formula & space group & theory & heat of formation [eV atom⁻¹] & measured \\
\hline
Ni$_2$NbMg & Fm$\bar{3}$m & DFT-PBEsol & -0.13 & - \\
UB2 & P6/mmm & DFT-PBE & -0.59 & formation enthalpy = -161.6 kJ/mol (298 K) \\
GaIn3BAs5 & Cm & MACE-MPA-0 (machine-learned potential) & -0.07 & - \\
InPt$_2$Ba & R$\bar{3}$m & MS1 & -0.68 & - \\